TiS (P-6m2); r2SCAN; 1D u_rms(Ti) at 298 K: 0.058 Å; 1D u_rms(S) at 298 K: 0.061 Å